First-principles data

[r2SCAN+U] lithium iron arsenate [C2221]: calculated density = 3.57 g cm⁻³, energy relative to competing phases = 44 meV per atom
[r²SCAN] Gd3SbO7 [Cmcm]: calculated density = 7.77 g cm⁻³, energy relative to competing phases = -62 meV per atom, E_coh per atom = 6.29 eV atom⁻¹
[r²SCAN] ordered RaZr0.5Ti0.5O3 [Fm-3m]: calculated density = 8.023 g cm⁻³, average nearest-neighbor distance = 2.207 Å, cell length a = 8.286 Å, mean separation ⟨d⟩ between titanium and its 6 closest neighbors = 2.011 Å, mean separation ⟨d⟩ between zirconium and its 6 closest neighbors = 2.132 Å
[r2SCAN+rVV10] a-B–Si–P–O (21 at.% B, 11.6 at.% Si, 3.6 at.% P and 63.8 at.% O) (remark: a learned potential made the glass): mass density (ρ) = 2.110 g cm⁻³, elastic modulus (E) = 37.784 GPa, average cation coordination = 3.451, avg. bond length = 1.480 Å, energy of formation from the elements = -2.645 eV atom⁻¹
[r2SCAN+rVV10] Ni2InSb3 [P2]: calculated density = 7.30 g cm⁻³, energy relative to competing phases = 49 meV per atom, E_coh per atom = 3.68 eV atom⁻¹, total density of states (TDOS) at EF = 0.35 per eV per atom
[r2SCAN+rVV10] amorphous Si58Al33Sr9 oxynitride with 27% N (remark: a learned potential made the glass): mass density (ρ) = 2.98 g cm⁻³
[HSE] ScAgS2 [I-42d]: calculated density = 3.679 g cm⁻³, average nearest-neighbor distance = 2.483 Å, cell length a = 5.800 Å, lattice parameter c = 11.64 Å, mean separation ⟨d⟩ between silver and its 4 closest neighbors = 2.584 Å
[r2SCAN+rVV10] amorphous Al54Y24Si22 oxide (remark: a learned potential made the glass): mass density (ρ) = 3.46 g cm⁻³
[r²SCAN] InAl8 [I4/mmm]: calculated density = 3.595 g cm⁻³, average nearest-neighbor distance = 2.792 Å, cell length a = 8.703 Å, lattice parameter c = 4.033 Å, Al-site bond length averaged over the 12 nearest neighbours = 2.878 Å
[r²SCAN] ZnNi10P3 [P-3m1]: calculated density = 8.06 g cm⁻³, energy relative to competing phases = -13 meV per atom, E_coh per atom = 4.58 eV atom⁻¹, total density of states (TDOS) at EF = 0.46 per eV per atom
[r2SCAN+rVV10] a-Si–Al–Zr–O–N (22.5 at.% Si, 11.7 at.% Al, 4.7 at.% Zr, 39.8 at.% O and 21.4 at.% N) (remark: a learned potential made the glass): mass density (ρ) = 3.238 g cm⁻³, elastic modulus (E) = 147 GPa, average cation coordination = 4.36, avg. bond length = 1.809 Å, energy of formation from the elements = -2.38 eV atom⁻¹
[r²SCAN] Ti3Zr2 metallic glass (remark: a learned potential made the glass; some cells are partly ordered): mass density (ρ) = 5.49 g cm⁻³